DFT results

Compound, Space group, Method, Result
Ba2FeAs2O6, C2/m, r2SCAN+U, mh* along b 5.5 m_e
Li3SrCuN2, "I41md, #109", r2SCAN, mh (∥ ab) 1.1 m_e
Y2MgHfO6, R3, r2SCAN, mh (∥ ab) 8.4 m_e; hole eff. mass (c direction) 4.9 m_e
Li2UI6, "P-31c, #163", r2SCAN+rVV10, mh (∥ ab) 12 m_e
K2BiMoO4(PO4), "Ibca, #73", r2SCAN, hole mass along the a-axis 0.86 m_e; mh* along b 22 m_e
Sr6N3HCl2, "P-3m1, #164", r2SCAN, mh (∥ ab) 11 m_e
Ga2TeSeS, "Cc, #9", r2SCAN+rVV10, effective hole mass along a direction tilted 20° from the normal to the a–b plane 0.84 m_e; hole eff. mass (2° from [10−1]) 1.4 m_e; mh* along b 1.4 m_e
SrAg5F8, "I-4m2, #119", r2SCAN, mh (∥ ab) 4.2 m_e
CsTiSe2S, "P-1, #2", r2SCAN+rVV10, hole eff. mass (6° from [101]) 0.68 m_e; hole eff. mass (12° from [011]) 3.0 m_e; hole eff. mass (14° from [110]) 5.5 m_e
Na3LaNd2Se6, "C2/m, #12", r2SCAN+rVV10, hole effective mass mh* normal to the (001) plane 0.65 m_e; hole mass along the a-axis 2.0 m_e; mh* along b 2.0 m_e
Hf2ON2, "P1, #1", r2SCAN, hole eff. mass (14° from [011]) 1.3 m_e; hole eff. mass (14° from bc-plane normal) 2.2 m_e; hole eff. mass (3° from [01−1]) 3.2 m_e
Na6TiI8, R-3m, r2SCAN+U+rVV10, mh (∥ ab) 10 m_e; hole eff. mass (c direction) 38 m_e